r2SCAN+rVV10 run on Nb5Ge3 [I4/mcm] finished: unit cell volume (32 atoms) = 529.3 Å³, volume per atom = 16.54 Å³
optB86b-vdW run on Ag2In [P63/mmc] finished: unit cell volume (6 atoms) = 113.9 Å³
HSE12s run on ZrZn [Pnma] finished: unit cell volume = 151.8 Å³, number of formula units Z = 4
r2SCAN+rVV10 run on tetragonal MnFeAs finished: unit cell volume (Z = 2) = 86.64 Å³
MACE-MPA-0 (machine-learned potential) run on Au3In [Fmmm] finished: unit cell volume (Z = 8) = 606.8 Å³
PBEsol run on L12 VPd₃ finished: unit cell volume (Z = 1) = 56.52 Å³
r2SCAN run on CuAl7 [P-1] finished: unit cell volume (8 atoms) = 122.7 Å³, volume per atom = 15.33 Å³
HSE06+D3 run on C₄Br₂F₆Te [C2/c] finished: unit cell volume (Z = 4) = 1003 Å³, volume per atom = 19.29 Å³
r2SCAN run on HfZr4N4 [I4/m] finished: unit cell volume (18 atoms) = 240.1 Å³, volume per atom = 13.34 Å³
CHGNet 0.3.0 (machine-learned potential) run on Zr₃Co₈Al [R3m] finished: unit cell volume (hexagonal axes, Z = 3) = 481.7 Å³
r2SCAN run on BaCdZnO3 [Pmmn] finished: unit cell volume = 175.8 Å³, number of atoms in the cell = 12
HISS run on HfPt₂Ni [I4/mmm] finished: unit cell volume = 119.7 Å³, number of formula units Z = 2, volume per atom = 14.97 Å³
PBEsol run on Ga₂AlP₃ [I-4m2] finished: unit cell volume (Z = 2) = 242.6 Å³, volume per atom = 20.22 Å³
r2SCAN run on Sn3GeC4 [P-43m] finished: unit cell volume = 120.0 Å³, number of formula units Z = 1
r2SCAN+rVV10 run on ZnIn₂SnO₆ [Ibca] finished: unit cell volume = 980.8 Å³, number of atoms in the cell = 80
optB86b-vdW run on AgGaSe₂ (silver gallium selenide) [P-4m2] finished: unit cell volume (Z = 1) = 100.0 Å³